DFT results

| crystal | space group | functional | remark | magnetic moment [μB per formula unit] |
|---|---|---|---|---|
| triclinic In4Te4SeS | P1, triclinic | r2SCAN+rVV10 | - | 0.00 |
| Ta2WVTe8 | P3m1 | rev-vdW-DF2 | doubtful; another spin order may be lower | 0.87 |
| tetragonal NaAu4In4 | I4/m, tetragonal | DFT-r2SCAN | - | 0.00 |
| orthorhombic Rb2CuS2 | Immm, orthorhombic | r2SCAN+rVV10 | - | 0.00 |
| tetragonal CdAs4 | P4_12_12, tetragonal | r2SCAN+rVV10 | - | 0.00 |
| monoclinic CeMoO4Br | Pc, monoclinic | r2SCAN+U | - | 1.00 |
| monoclinic MoIBr3 | P2_1/m, monoclinic | r2SCAN+rVV10 | - | 0.00 |
| tetragonal Ba3Ni2As2H4 | I4/mmm, tetragonal | DFT-r2SCAN | - | 0.00 |
| tetragonal TiPdNi2Ge2 | P4mm, tetragonal | DFT-HSE06 | another spin order may be lower | 2.06 |
| NOF3 | R3m | r2SCAN+D4 | - | 0.00 |
| tetragonal ThCo2Si2 | I4/mmm, tetragonal | DFT-r2SCAN | - | 1.5 |
| hexagonal NiCN2 | P-6m2, hexagonal | BEEF-vdW | - | 0.00 |